{"formula": "Al₂MgTe₄", "sg": "R-3m", "xc": "rev-vdW-DF2", "electron effective mass m* [m_e]": 0.14}
{"formula": "gallogermanate bromide sodalite (BrGa₃Ge₃Na₄O₁₂)", "xc": "r²SCAN", "E(VB) − E(VB−1) [eV]": 0.00}
{"formula": "BaCu₄Ga₄", "sg": "I4/m", "xc": "r²SCAN", "interband imaginary permittivity ε″ at 0.5 eV": 56, "interband imaginary permittivity ε″ at 0.75 eV": 53, "interband imaginary permittivity ε″ at 1 eV": 43, "interband imaginary permittivity ε″ at 1.25 eV": 40, "interband imaginary permittivity ε″ at 1.5 eV": 37, "interband imaginary permittivity ε″ at 2 eV": 29}
{"formula": "Ag₆MgY", "sg": "C2/m", "case": "Y-site Hf, on 1 of 4 sublattice sites", "xc": "HSE", "substitution energy [eV]": 1.1}
{"formula": "InNbN2", "sg": "P63/mmc", "xc": "HSEsol", "computed direct band gap [eV]": 1.70, "computed energy gap including spin-orbit interaction [eV]": 0.65, "density [g cm⁻³]": 8.80, "E_compound − E_competing phases [meV per atom]": 249}
{"formula": "AgCe₂CsS₅", "sg": "I4/mcm", "xc": "r2SCAN+rVV10", "electron effective mass m* [m_e]": 18.00}
{"formula": "CaFeGaO₄", "sg": "Cmcm", "xc": "r2SCAN with spin–orbit coupling", "magnetocrystalline anisotropy constant [MJ/m³]": 0.076, "magnetocrystalline energy [meV per magnetic atom]": 0.043}
{"formula": "Cu₂Sc", "sg": "I4/mmm", "xc": "vdW-DF2", "V/N [A^3/atom]": 16}
{"formula": "CaW2O6", "sg": "C2/m", "xc": "r2SCAN+U", "bulk elastic modulus [GPa]": 107}
{"formula": "MoRu₃", "sg": "Pmmn", "case": "(010)-oriented surface, terminated by MoRu over 2 Ru", "xc": "r²SCAN", "E_vac − EF [eV]": 4.2}
{"formula": "As₄CdMgSi₂", "sg": "I-4", "xc": "r²SCAN", "V/N [A^3/atom]": 24}
{"formula": "InNbO4", "sg": "C2/m", "case": "In vacancy", "xc": "r2SCAN with HSE06 band edges", "remark": "further charges may be stable", "unpaired-spin count for q = +2": 1, "unpaired-spin count for q = +1": 2, "unpaired-spin count for q = -3": 0.00}
{"formula": "AgPdTe", "sg": "P4/nmm", "xc": "r²SCAN", "principal EFG component Vzz at the Ag site [×10²¹ V/m²]": -3.06, "EFG asymmetry parameter η at the Ag site": 0.00, "principal EFG component Vzz at the Pd site [×10²¹ V/m²]": 2.86, "EFG asymmetry parameter η at the Pd site": 0.00, "unsigned quadrupole coupling constant (QCC) of Pd [MHz]": 45.7, "Pd NQR frequency ν_NQR (highest line) [MHz]": 13.7}
{"formula": "C₁₃H₂₂O", "sg": "P2₁", "xc": "r2SCAN+rVV10", "C46 [GPa]": -0.4}
{"formula": "C₂GeSi₅", "sg": "Pmm2", "case": "+3.6% uniaxial deformation along [100]", "xc": "AM05", "computed bandgap energy [eV]": 0.0}
{"formula": "trigonal dititanium carbide", "sg": "R-3m", "xc": "r²SCAN", "mean imaginary part of the interband dielectric function from 800 to 2500 nm": 28}
{"formula": "AlFe₆Si", "sg": "P4/mmm", "case": "(112)-oriented surface, terminated by AlFe6Si over AlFe6Si", "xc": "r²SCAN", "Al surface-atom displacement along the outward normal, referenced to the slab center [Å]": 0.24, "Si surface-atom displacement along the outward normal, referenced to the slab center [Å]": 0.12}
{"formula": "Co₄NiTi", "sg": "F-43m", "xc": "GGA-PBEsol", "bulk elastic modulus [GPa]": 200}
{"formula": "AuPd", "sg": "Pmmn", "case": "at the lattice parameters of AuCu", "xc": "vdW-DF3-opt2", "electronic density of states near the Fermi level (within about 0.2 eV) [states/eV per atom]": 0.763, "Fermi velocity averaged over the Fermi surface [10⁵ m/s]": 4.034}
{"formula": "silver antimony selenide", "sg": "C2/c", "xc": "HSE", "computed bandgap energy [eV]": 1.1, "experimental value": "AgSbSe2 (Fm-3m): band gap 0.58 eV (298 K)"}
{"formula": "Sc3PdSn3", "sg": "C2/m", "xc": "r²SCAN", "mean imaginary part of the interband dielectric function from 800 to 2500 nm": 31}
{"formula": "Mo₃Ti", "sg": "Cmcm", "case": "at the lattice parameters of TiV₃", "xc": "GGA-PBEsol", "electron-phonon mass enhancement parameter λ": 0.315, "electronic mean free path ℓ at room temperature [nm]": 12.47}
{"formula": "strontium diphosphate", "sg": "C2/m", "case": "+2.25% shear deformation between [001] and [010]", "xc": "GGA-PBEsol", "energy difference ΔE with respect to the unstrained lattice [meV per atom]": 0.749, "shear stress σs [GPa]": 0.729}
{"formula": "lonsdaleite germanium", "case": "substitutional Ga impurity", "xc": "HSE", "transition level ε(-1/0) measured from the VBM [eV]": 0.02, "transition level ε(-1/0) measured down from the CBM [eV]": 0.37, "experimental value": "Ge (Fd-3m): defect level above the valence band 0.01 eV (for Ga, acceptor); Ge (diamond, Fd-3m): defect level above the valence band 0.0108 eV (for Ga, acceptor)"}